DFT results

We ran PBE on SrPbTi<sub>2</sub>O<sub>6</sub> in I4mm and found that its unit cell volume (Z = 2) is 257.2 Å³ and its volume per atom is 12.86 Å³.

We ran optB88-vdW on antiperovskite Y<sub>3</sub>TlC and found that its unit cell volume is 117.4 Å³ and its number of atoms in the cell is 5.

When RbPbH<sub>2</sub> in C2 is calculated with LDA, the unit cell volume is 423.9 Å³ and the number of formula units Z is 4.

We ran PBEsol on Cd<sub>2</sub>MgSTe<sub>2</sub> in Cm and found that its unit cell volume (Z = 2) is 363.0 Å³.